DFT results

Crystal & Space group & Theory & Result \\
\hline
YAsSe & P4/nmm & r²SCAN+rVV10 & unit cell volume 132.1 Å³; number of formula units Z 2; volume per atom 22.01 Å³ \\
Pd6InSnB & F-43m & DFT (r2SCAN) & unit cell volume 548.6 Å³; number of atoms in the cell 36 \\